First-principles data

When RbCeBeSe3 (#11) is calculated with r²SCAN+rVV10, the energy above the convex hull is 82 meV per atom, the cohesive energy of the solid is 4.44 eV per atom and the ρ_calc is 4.34 g cm⁻³.
We ran r²SCAN+U on ZnCoSi2O6 (#15) and found that its energy above the convex hull is 12 meV per atom and its ρ_calc is 4.16 g cm⁻³.
We ran r²SCAN+U+rVV10 on RbAgFe2Cl8 (#12) and found that its energy above the convex hull is 24 meV per atom and its ρ_calc is 2.88 g cm⁻³.
When NaIrCl6 (C2/c) is calculated with r²SCAN+rVV10, the energy above the convex hull is 21 meV per atom, the cohesive energy of the solid is 3.04 eV per atom, the ρ_calc is 3.82 g cm⁻³, the DFT+SOC formation energy is -0.986 eV per atom and the E_coh (SOC) is 2.94 eV per atom.
When TlInI2 (#38) is calculated with r²SCAN+rVV10, the energy above the convex hull is 0.0 meV per atom, the cohesive energy of the solid is 2.60 eV per atom, the ρ_calc is 6.38 g cm⁻³ and the DFT+SOC formation energy is -0.572 eV per atom.
When Mn2HfS4 (#91) is calculated with r2SCAN meta-GGA, the energy above the convex hull is 20 meV per atom, the cohesive energy of the solid is 4.91 eV per atom, the ρ_calc is 4.76 g cm⁻³ and the DFT+SOC formation energy is -1.392 eV per atom.
When zinc hexafluorostannate (#225) is calculated with r2SCAN meta-GGA, the energy above the convex hull is 22 meV per atom, the cohesive energy of the solid is 3.92 eV per atom, the ρ_calc is 3.94 g cm⁻³ and the DFT+SOC formation energy is -2.663 eV per atom.
When K4RuO5 (#5) is calculated with r2SCAN meta-GGA, the energy above the convex hull is 25 meV per atom, the cohesive energy of the solid is 3.87 eV per atom and the ρ_calc is 3.12 g cm⁻³.
We ran r²SCAN+rVV10 on FrAsSe3 (#4) and found that its energy above the convex hull is 0.0 meV per atom, its ρ_calc is 5.17 g cm⁻³ and its DFT+SOC formation energy is -0.591 eV per atom.
When ScIrO4 (#14) is calculated with r2SCAN meta-GGA, the energy above the convex hull is 29 meV per atom, the cohesive energy of the solid is 5.81 eV per atom, the ρ_calc is 7.46 g cm⁻³, the DFT+SOC formation energy is -2.078 eV per atom and the E_coh (SOC) is 5.70 eV per atom.
We ran r²SCAN+rVV10 on Cs3LiCe2Se6 (C2/m) and found that its energy above the convex hull is 46 meV per atom, its cohesive energy of the solid is 4.10 eV per atom and its ρ_calc is 4.92 g cm⁻³.
When Mg2Sc3CrS8 (R-3m) is calculated with r2SCAN meta-GGA, the energy above the convex hull is 21 meV per atom, the cohesive energy of the solid is 4.88 eV per atom and the ρ_calc is 2.79 g cm⁻³.
In the lab, SrGeOSe2 (P212121) shows a density of 4.6 g/cm³ (orthorhombic, calculated from X-ray cell). When SrGeOSe2 (#19) is calculated with r2SCAN meta-GGA, the energy above the convex hull is 0.0 meV per atom, the cohesive energy of the solid is 4.36 eV per atom and the ρ_calc is 4.45 g cm⁻³.
When Li2VOF4 (#9) is calculated with r²SCAN+U, the energy above the convex hull is 7 meV per atom and the ρ_calc is 3.18 g cm⁻³.
We ran r²SCAN+U on Rb2CaNp3O12 (C2/m) and found that its energy above the convex hull is 81 meV per atom and its ρ_calc is 5.43 g cm⁻³.
When Li2TeI6 (#148) is calculated with r²SCAN+rVV10, the energy above the convex hull is 0.0 meV per atom, the cohesive energy of the solid is 2.31 eV per atom, the ρ_calc is 4.79 g cm⁻³ and the DFT+SOC formation energy is -0.690 eV per atom.
We ran r²SCAN+U on ZnFe2(SeO3)4 (#7) and found that its energy above the convex hull is 1 meV per atom and its ρ_calc is 4.26 g cm⁻³.
We ran r²SCAN+U+rVV10 on Co2SbBr8 (#12) and found that its energy above the convex hull is 95 meV per atom, its ρ_calc is 4.33 g cm⁻³ and its DFT+SOC formation energy is -0.512 eV per atom.
We ran r²SCAN+U on BeCr2PaO6 (#1) and found that its energy above the convex hull is 291 meV per atom, its ρ_calc is 6.55 g cm⁻³ and its DFT+SOC formation energy is -2.711 eV per atom.
When CaSiN2 (Cmce) is calculated with r2SCAN meta-GGA, the energy above the convex hull is 67 meV per atom, the cohesive energy of the solid is 5.46 eV per atom and the ρ_calc is 3.18 g cm⁻³.
Experiment gives LiYbF4 (I41/a) a density of 6.09 g/cm³ (single crystal). When lithium ytterbium tetrafluoride (#88) is calculated with r2SCAN meta-GGA, the energy above the convex hull is 0.0 meV per atom, the cohesive energy of the solid is 5.02 eV per atom, the ρ_calc is 6.15 g cm⁻³ and the DFT+SOC formation energy is -3.856 eV per atom.
We ran r2SCAN meta-GGA on AgPd(IO3)3 (P-1) and found that its energy above the convex hull is 6 meV per atom, its cohesive energy of the solid is 2.90 eV per atom, its ρ_calc is 5.56 g cm⁻³ and its DFT+SOC formation energy is -0.292 eV per atom.
Experiment gives KPrSiS4 (monoclinic) a density of 3.161 g/cm³ (single crystal, X-ray density). When KPrSiS4 (#4) is calculated with r²SCAN+rVV10 (remark: 4f levels left out), the energy above the convex hull is 0.0 meV per atom and the ρ_calc is 3.17 g cm⁻³.
We ran r2SCAN meta-GGA on BaNd2ZnS5 (I4/mcm) (remark: 4f levels left out) and found that its energy above the convex hull is 14 meV per atom and its ρ_calc is 5.09 g cm⁻³.
When NaPmSe2 (#166) is calculated with r²SCAN+rVV10 (remark: 4f levels left out), the energy above the convex hull is 0.0 meV per atom and the ρ_calc is 5.11 g cm⁻³.
We ran r²SCAN+rVV10 on C12H16N6NiO2S2 (#2) and found that its energy above the convex hull is 201 meV per atom, its cohesive energy of the solid is 4.67 eV per atom and its ρ_calc is 1.65 g cm⁻³.
When AcIrF7 (P21) is calculated with r2SCAN meta-GGA, the energy above the convex hull is 0.0 meV per atom, the cohesive energy of the solid is 4.80 eV per atom, the ρ_calc is 6.05 g cm⁻³ and the DFT+SOC formation energy is -2.961 eV per atom.
We ran r2SCAN meta-GGA on Cu2Cr3TaS8 (R-3m) and found that its energy above the convex hull is 0.0 meV per atom, its cohesive energy of the solid is 4.53 eV per atom, its ρ_calc is 4.86 g cm⁻³ and its DFT+SOC formation energy is -0.967 eV per atom.
We ran r²SCAN+U on Fe3V2Sb(PO4)6 (#146) and found that its energy above the convex hull is 65 meV per atom, its ρ_calc is 3.61 g cm⁻³ and its DFT+SOC formation energy is -2.245 eV per atom.
We ran r²SCAN+U on PbNi3(P2O7)2 (#14) and found that its energy above the convex hull is 0.0 meV per atom, its ρ_calc is 4.83 g cm⁻³ and its DFT+SOC formation energy is -2.136 eV per atom.
Experimentally, H3B3O6 (Pnma) has a density of 1.784 g/cm³ (orthorhombic, single crystal). We ran r²SCAN+rVV10 on orthorhombic metaboric acid (H3B3O6) and found that its energy above the convex hull is 18 meV per atom, its cohesive energy of the solid is 5.60 eV per atom and its ρ_calc is 1.95 g cm⁻³.
When C13H15N3O2 (#11) is calculated with r²SCAN+rVV10, the energy above the convex hull is 215 meV per atom, the cohesive energy of the solid is 4.84 eV per atom and the ρ_calc is 1.43 g cm⁻³.